Computed values

We ran PET-OMat-S (machine-learned potential) on EuCu$_{2}$Si$_{2}$ (I4/mmm) and found that its unit-cell volume is 166.7 Å³, its number of formula units Z is 2 and its volume per atom is 16.67 Å³.